DFT results

compound, symmetry, method, result
HfAs, Fm-3m, PBEsol, cell volume V (Z = 4) 154.4 Å³
AgLi₂Sb, "Amm2, orthorhombic", r2SCAN, cell volume V 198.5 Å³; number of atoms in the cell 8
Ti₁₅Zr₈GeO₄₇, "P1, triclinic", r2SCAN, cell volume V 756.1 Å³; number of formula units Z 1; volume per atom 10.65 Å³
CuNbO3, C2/m, SevenNet-l3i5 (machine-learned potential), cell volume V 591.6 Å³; number of formula units Z 8
AlInSc₄N₆, "C2/m, monoclinic", r2SCAN+D3(BJ)+SOC, cell volume V 263.2 Å³; number of atoms in the cell 24
SrAl3Si, I4mm, PBEsol+D3(BJ), cell volume V 200.3 Å³; number of atoms in the cell 10; volume per atom 20.03 Å³
Ti2Nb8Mo, C2/m, r2SCAN, cell volume V (Z = 2) 386.8 Å³
Zn₂Cd₃PbSe₆, "Cm, monoclinic", r2SCAN+SOC, cell volume V 651.6 Å³; number of formula units Z 2
PaAlBa₂O₆, "Fm3̄m, cubic", r2SCAN, cell volume V 566.4 Å³; number of formula units Z 4
Na₄Li₅B₃O₉, "C2/c, monoclinic", r2SCAN, cell volume V (Z = 4) 836.6 Å³
CoTi, "Pm3̄m, cubic", PBEsol, cell volume V 25.33 Å³; number of formula units Z 1
DyMnOs, Cmcm, r2SCAN, cell volume V (24 atoms) 428.2 Å³
Sc5Ru6Sn, P-3m1, r2SCAN, cell volume V (Z = 1) 195.2 Å³
Ba2HfTiO6, Pmm2, PET-OMAD-S (machine-learned potential), cell volume V (10 atoms) 135.9 Å³
Y6Si2AsSe3, C2/m, r2SCAN, cell volume V 593.8 Å³; number of atoms in the cell 24
TaGe₂, "P6₂22, hexagonal", PBEsol, cell volume V (9 atoms) 142.6 Å³